cubic Ru4Cu3NiP4 (P-43m, no. 215) | HSE06 | volume of the unit cell 157.1 Å³ | number of formula units Z 1 | volume per atom 13.09 Å³
SiC (P-6m2) | GFN1-xTB (tight binding) | volume of the conventional unit cell (Z = 2) 63.89 Å³
Be2GeSiAs4 (Ama2) | PBEsol | unit cell volume 617.2 Å³ | number of formula units Z 4 | volume per atom 19.29 Å³
rhombohedral HfTiNO (R3m, no. 160) | PBE | unit cell volume (hexagonal axes, 12 atoms) 130.4 Å³
cubic LiScIn2Cl6 (Fm-3m, no. 225) | r2SCAN+rVV10 | unit cell volume 977.6 Å³ | number of atoms in the cell 40 | volume per atom 24.44 Å³
Zr2ZnSi (Amm2) | r2SCAN | conventional cell volume (8 atoms) 147.2 Å³
tetragonal Sc2Ni2In (P4/mbm, no. 127) | PBE | volume of the unit cell 171.8 Å³ | number of formula units Z 2
monoclinic Sn4Si3Ge (Cm, no. 8) | r2SCAN | unit cell volume 440.5 Å³ | number of formula units Z 2 | volume per atom 27.53 Å³
cubic Au3Cu (Pm-3m, no. 221) | rMS-RPBEl | cell volume 63.25 Å³ | number of formula units Z 1
orthorhombic Fe3Pt2Ni3 (Pmmm, no. 47) | PBEsol | volume of the unit cell 96.24 Å³ | number of atoms in the cell 8 | volume per atom 12.03 Å³
tetragonal WSe4 (P4/mcc, no. 124) | PBEsol | unit cell volume 218.2 Å³ | number of atoms in the cell 10
hexagonal BaCdOS (P63mc, no. 186) | r2SCAN | conventional cell volume (Z = 2) 191.2 Å³